Calculated properties

We ran r²SCAN+SOC on KAgSO4 [P63] and found that its valence spin splitting is 3 meV and its conduction spin splitting is 0.00 meV.
When cesium copper bromide (CsCu2Br3) [Cmcm] is calculated with r²SCAN+SOC, the valence spin splitting is 0.00 meV, the valence spin splitting coefficient α is 0.00 eV Å, the conduction spin splitting is 0.00 meV and the conduction spin splitting coefficient α is 0.00 eV Å.
We ran r²SCAN+SOC on tin selenide (Sn2Se3) [Pnma] and found that its valence spin splitting is 0.00 meV, its valence spin splitting coefficient α is 0.00 eV Å, its conduction spin splitting is 0.00 meV and its conduction spin splitting coefficient α is 0.00 eV Å.
When K6OBr4 [R-3c] is calculated with r²SCAN+SOC, the valence spin splitting is 0.00 meV, the valence spin splitting coefficient α is 0.00 eV Å, the conduction spin splitting is 0.00 meV and the conduction spin splitting coefficient α is 0.00 eV Å.
We ran r²SCAN+SOC on Br5ClSr3 [P2/m] and found that its valence spin splitting is 0.00 meV, its valence spin splitting coefficient α is 0.00 eV Å, its conduction spin splitting is 0.00 meV and its conduction spin splitting coefficient α is 0.00 eV Å.
When silver molybdenum oxide (Ag4Mo5O17) [P-1] is calculated with r²SCAN+SOC, the valence spin splitting is 0.00 meV, the valence spin splitting coefficient α is 0.00 eV Å, the conduction spin splitting is 0.00 meV and the conduction spin splitting coefficient α is 0.00 eV Å.
We ran r²SCAN+SOC on GePt2SiTi2 [Pm] and found that its valence spin splitting is 0.00 meV and its conduction spin splitting is 0.00 meV.
We ran r²SCAN+SOC on calcium platinum oxide (Ca4PtO6) [R-3c] and found that its valence spin splitting is 0.00 meV, its valence spin splitting coefficient α is 0.00 eV Å, its conduction spin splitting is 0.00 meV and its conduction spin splitting coefficient α is 0.00 eV Å.
When Br2ClInSn [Imm2] is calculated with r²SCAN+SOC, the valence spin splitting is 5 meV, the valence spin splitting coefficient α is 0.19 eV Å, the conduction spin splitting is 120 meV and the conduction spin splitting coefficient α is 0.60 eV Å.
When Y4N2Te3 [Pnna] is calculated with r²SCAN+SOC, the valence spin splitting is 0.00 meV, the valence spin splitting coefficient α is 0.00 eV Å, the conduction spin splitting is 0.00 meV and the conduction spin splitting coefficient α is 0.00 eV Å.
We ran r²SCAN+SOC on PbZrO3 [Imma] and found that its valence spin splitting is 0.00 meV, its valence spin splitting coefficient α is 0.00 eV Å, its conduction spin splitting is 0.00 meV and its conduction spin splitting coefficient α is 0.00 eV Å.
We ran r²SCAN+SOC on PSe [P2_1/c] and found that its valence spin splitting is 0.00 meV, its valence spin splitting coefficient α is 0.00 eV Å, its conduction spin splitting is 0.00 meV and its conduction spin splitting coefficient α is 0.00 eV Å.
We ran r²SCAN+SOC on Li3Y(BO3)2 [P21/c] and found that its valence spin splitting is 0.00 meV, its valence spin splitting coefficient α is 0.00 eV Å, its conduction spin splitting is 0.00 meV and its conduction spin splitting coefficient α is 0.00 eV Å.
When AtCs3O [P6_3/mmc] is calculated with r²SCAN+SOC, the valence spin splitting is 0.00 meV, the valence spin splitting coefficient α is 0.00 eV Å, the conduction spin splitting is 0.00 meV and the conduction spin splitting coefficient α is 0.00 eV Å.
When Cs4SrHg3F12 [Im-3m] is calculated with r²SCAN+SOC, the valence spin splitting is 0.00 meV, the valence spin splitting coefficient α is 0.00 eV Å, the conduction spin splitting is 0.00 meV and the conduction spin splitting coefficient α is 0.00 eV Å.
When Cs2InBr5 [I4mm] is calculated with r²SCAN+SOC, the valence spin splitting is 74 meV and the conduction spin splitting is 0.00 meV.